According to rVV10, hafnium(IV) sulfide (HfS2) [P63mc] has a lowest optical phonon at the zone centre (negative if imaginary) of 18.60 cm⁻¹. At the DFT (PBEsol) level, Tl2SnTe [I-42d] shows a lowest optical phonon at the zone centre (negative if imaginary) of 14.35 cm⁻¹.